DFT results

According to DFT-r2SCAN, ordered Hf0.2Zr0.4Ti0.4O2 (R3m) has a lattice constant a of 3.539 Å, a lattice constant c of 42.48 Å, a density of 6.669 g/cm³, a mean distance to the nearest neighbour of 2.098 Å, a shortest distance from Ti to its first shell of neighbours of 1.962 Å and a longest distance from Ti to its first shell of neighbours of 2.136 Å.